First-principles data

SrRu4Sb12 (Im-3) was studied in r²SCAN, where its electrons per atom (filled shells, Ru 4d) equals 7.7, its band centre from the Fermi level (filled shells, Ru 4d) equals -1.74 eV, its electrons per atom (filled shells, Sb 5s) equals 1.7, its band centre from the Fermi level (filled shells, Sb 5s) equals -8.99 eV, its electrons per atom (filled shells, Sb 5p) equals 3.3 and its band centre from the Fermi level (filled shells, Sb 5p) equals -2.70 eV. ScZr2Ru3 (P-3m1) was studied in r²SCAN, where its electrons per atom (filled shells, Sc 3d) equals 1.8, its band centre from the Fermi level (filled shells, Sc 3d) equals -2.10 eV, its electrons per atom (filled shells, Zr 4d) equals 2.9, its band centre from the Fermi level (filled shells, Zr 4d) equals -2.54 eV, its electrons per atom (filled shells, Ru 4d) equals 7.4 and its band centre from the Fermi level (filled shells, Ru 4d) equals -2.24 eV.